Calculated properties

thiodithiazyl dichloride in P2_1, No. 4 was studied in r²SCAN+D4, where its volume of the unit cell (Z = 2) equals 297.8 Å³.
Within r²SCAN+D4, V2Pt3 in Cmcm, No. 63 is found to have a conventional cell volume (20 atoms) of 286.8 Å³ and a volume per atom of 14.34 Å³.
magnesium metastannate in Cm, No. 8 was studied in MACE-MPA-0 (machine-learned potential), where its volume of the conventional unit cell (Z = 4) equals 243.8 Å³.
2H-copper indium oxide in P6_3/mmc, No. 194 was studied in r2SCAN, where its conventional cell volume equals 110.0 Å³ and its number of formula units Z equals 2.
Within PBEsol, SrCaCl2Br2 in P-1, No. 2 is found to have a volume of the unit cell of 354.3 Å³, a number of formula units Z of 2 and a volume per atom of 29.52 Å³.
Within rev-vdW-DF2, Cu4Sb4SeS3Te4 in Pm, No. 6 is found to have a conventional cell volume of 398.2 Å³ and a number of atoms in the cell of 16.
Within r2SCAN, gold in Im-3m, No. 229 is found to have a unit cell volume (2 atoms) of 35.33 Å³.
Ce5Si3 in P6_3/mcm, No. 193 was studied in r2SCAN, where its conventional cell volume equals 437.9 Å³, its number of atoms in the cell equals 16 and its volume per atom equals 27.37 Å³.
AuGaSeTe in P3m1 was studied in PET-MAD-S 1.6 (machine-learned potential), where its unit cell volume (4 atoms) equals 110.6 Å³.
wurtzite magnesium telluride was studied in PBE, where its cell volume V (Z = 2) equals 137.9 Å³ and its volume per atom equals 34.48 Å³.
Within PBEsol, Zr10ON10 in R3m, No. 160 is found to have a unit-cell volume (hexagonal axes, 63 atoms) of 744.7 Å³.
Within r2SCAN, ScZrSi2 in Pmmn, No. 59 is found to have a cell volume V (8 atoms) of 142.6 Å³ and a volume per atom of 17.83 Å³.
wurtzite-derived Zn2PN3 was studied in r2SCAN, where its volume of the conventional unit cell (24 atoms) equals 250.6 Å³.
Pt5NiSb in P4/mmm, No. 123 was studied in PBEsol, where its volume of the conventional unit cell (7 atoms) equals 113.1 Å³ and its volume per atom equals 16.16 Å³.
Within HISS, Mg2PbSiP4 in I-4, No. 82 is found to have a unit cell volume (Z = 2) of 370.0 Å³.
SiC3 in P31m was studied in PET-OMAD-S (machine-learned potential), where its unit cell volume (Z = 3) equals 95.75 Å³.
Within AM05, CaCdGa3 in I-4m2 is found to have a volume of the unit cell (10 atoms) of 205.5 Å³.
Within r²SCAN+rVV10, Ba2Sn3O7(OH)2 in P-1, No. 2 is found to have a unit cell volume of 208.8 Å³, a number of formula units Z of 1 and a volume per atom of 13.05 Å³.
Within r²SCANh, NbF5 in C2/m is found to have a unit cell volume of 690.2 Å³, a number of atoms in the cell of 48 and a volume per atom of 14.38 Å³.
Within RPBE+D3, silicon carbide in P6_3/mmc, No. 194 is found to have a conventional cell volume of 33.90 Å³ and a number of formula units Z of 2.
Sc2TiSiO7 in Cm, No. 8 was studied in rigid-ion Morse (force field), where its volume of the unit cell (Z = 2) equals 274.6 Å³.
Within TPSS, Hf2ZrCAs in R3m, No. 160 is found to have a unit cell volume (hexagonal axes, 15 atoms) of 265.3 Å³ and a volume per atom of 17.69 Å³.
LiAgAsCl6 in C2, No. 5 was studied in optB88-vdW, where its unit-cell volume (Z = 2) equals 441.7 Å³.
SnPb2Si3Ge6 in P31m, No. 157 was studied in MS2, where its unit cell volume (12 atoms) equals 308.1 Å³.
KRb3Zn2Se4 in Cm, No. 8 was studied in r²SCAN+D3(BJ), where its volume of the unit cell equals 616.2 Å³, its number of formula units Z equals 2 and its volume per atom equals 30.81 Å³.
Within r2SCAN, AgCuAl2 in Cm, No. 8 is found to have a unit-cell volume (8 atoms) of 118.8 Å³.
Within r²SCAN+D3(BJ), cinnabar-type mercury selenide is found to have a cell volume V (Z = 3) of 158.6 Å³ and a volume per atom of 26.43 Å³.
Within PET-MAD-S 1.6 (machine-learned potential), tricopper silicide in Pmmn, No. 59 is found to have a cell volume of 92.79 Å³ and a number of atoms in the cell of 8.
IrCoSi2 in P2_1, No. 4 was studied in MACE-MPA-0 (machine-learned potential), where its unit-cell volume equals 96.91 Å³ and its number of atoms in the cell equals 8.
Within PET-OMat-S (machine-learned potential), V5CrC4 in Cm is found to have a cell volume (Z = 2) of 194.3 Å³ and a volume per atom of 9.715 Å³.
Within r²SCAN+rVV10, Li2EuSn in Fm-3m, No. 225 is found to have a unit cell volume of 342.2 Å³ and a number of formula units Z of 4.
manganese triiodide in P6_3/mcm, No. 193 was studied in rev-vdW-DF2, where its unit cell volume (Z = 2) equals 268.2 Å³.